First-principles data

With r²SCAN, we obtain for Ag₂Mg₂SeO₆(131̄) [C2/m, monoclinic] (outermost layer O, subsurface 2 O) an outward relaxation of surface O atoms relative to the slab center of -0.09 angstrom.

Calculations on BaMo(BO₃)₂(100) [P1̄, triclinic] (outermost layer half a layer of O, subsurface B, O, half a layer of O and BaMo) with r2SCAN+U yield an outward relaxation of surface O atoms relative to the slab center of -1.88 angstrom.

Calculations on the (110) surface of Ba2CaTeO6 [Fm-3m] (ending in 2 O over Ba2CaTeO2) with r²SCAN yield an outward relaxation of surface O atoms relative to the slab center of -0.19 angstrom.

With r²SCAN, we obtain for the (100) surface of BaAg2GeS4 [I-42m] (ending in 2 S over BaAg2Ge) an outward relaxation of surface S atoms relative to the slab center of 0.12 angstrom.

Calculations on the (010) surface of Ba2SrPt [Pnna] (ending in half a plane of Sr over Ba) with r²SCAN yield an outward relaxation of surface Sr atoms relative to the slab center of -0.21 angstrom.

Calculations on NiAs-type NbS(101̄1) (outermost layer half a layer of Nb, subsurface S) with r²SCAN yield an outward relaxation of surface Nb atoms relative to the slab center of -0.26 angstrom.

With r²SCAN, we obtain for CrB-type ZrAl(010) [Cmcm, orthorhombic] (outermost layer Zr, subsurface Al) an outward relaxation of surface Zr atoms relative to the slab center of -0.18 angstrom.

Calculations on the (010) surface of BaSrSiS4 [P21/m] (ending in half a plane of S over BaSrSiS2) with r2SCAN+rVV10 yield an outward relaxation of surface S atoms relative to the slab center of -0.10 angstrom.

With r²SCAN, we obtain for the (11-20) surface of SnMo6Se8 [R-3] (ending in half a plane of Se over half a plane of Se and Mo) an outward relaxation of surface Se atoms relative to the slab center of 0.01 angstrom.

With r²SCAN, we obtain for CaAs₂(102̄) [P2₁/m, monoclinic] (outermost layer As, subsurface Ca, As and As) an outward relaxation of surface As atoms relative to the slab center of 0.13 angstrom.

Calculations on CuCrZrS₄(110) [Imma, orthorhombic] (outermost layer half a layer of Cu, subsurface S) with r²SCAN yield an outward relaxation of surface Cu atoms relative to the slab center of -1.67 angstrom.

Calculations on Sr₂CuFeO₃S(101) [P4/nmm, tetragonal] (outermost layer O, subsurface Fe) with r²SCAN yield an outward relaxation of surface O atoms relative to the slab center of 0.05 angstrom.